First-principles data

Mn2FeCl6 [No. 58] by a study of an altermagnet's splitting in HSE06 (with r2SCAN+rVV10's k-mesh correction) (remark: from a coarse k-mesh) → mean altermagnetic spin-splitting energy calculated with the HSE06 hybrid functional 0.097 eV
α-PbO2-type MnF2 by a study of an altermagnet's splitting in HSE06 (with r2SCAN+U's k-mesh correction) → mean altermagnetic spin-splitting energy calculated with the HSE06 hybrid functional 0.029 eV
KNiRuF7 [No. 74] by a study of an altermagnet's splitting in HSE06 (with r2SCAN's k-mesh correction) (remark: from a coarse k-mesh) → mean altermagnetic spin-splitting energy calculated with the HSE06 hybrid functional 0.031 eV
Cr2TiO5 [No. 15] by a test of r2SCAN+U's magnetic order (no splitting calculated) → mean altermagnetic spin-splitting energy calculated with the HSE06 hybrid functional 0.000 eV
NaMnO2 [No. 141] by a study of an altermagnet's splitting in HSE06 (with r2SCAN+U's k-mesh correction) (remark: from a coarse k-mesh) → mean altermagnetic spin-splitting energy calculated with the HSE06 hybrid functional 0.081 eV
double perovskite Sr2InReO6 by a test of r2SCAN's magnetic order (no splitting calculated) → mean altermagnetic spin-splitting energy calculated with the HSE06 hybrid functional 0.000 eV
FePdF5 [No. 20] by a study of an altermagnet's splitting in HSE06 (with r2SCAN+U's k-mesh correction) → mean altermagnetic spin-splitting energy calculated with the HSE06 hybrid functional 0.050 eV
CsCr2Cl4F3 [No. 141] by a study of an altermagnet's splitting in HSE06 (with r2SCAN+U+rVV10's k-mesh correction) → mean altermagnetic spin-splitting energy calculated with the HSE06 hybrid functional 0.038 eV
K2CoO3 [No. 63] by a test of r2SCAN+U's magnetic order (no splitting calculated) → mean altermagnetic spin-splitting energy calculated with the HSE06 hybrid functional 0.000 eV
Li2CoOS [No. 51] by a study of an altermagnet's splitting in HSE06 (with r2SCAN's k-mesh correction) (remark: from a coarse k-mesh) → mean altermagnetic spin-splitting energy calculated with the HSE06 hybrid functional 0.104 eV
SrCuCrF7 [No. 15] by a study of an altermagnet's splitting in HSE06 (with r2SCAN's k-mesh correction) (remark: from a coarse k-mesh) → mean altermagnetic spin-splitting energy calculated with the HSE06 hybrid functional 0.057 eV
KFeF3 [No. 140] by a study of an altermagnet's splitting in HSE06 (with r2SCAN's k-mesh correction) (remark: from a coarse k-mesh) → mean altermagnetic spin-splitting energy calculated with the HSE06 hybrid functional 0.012 eV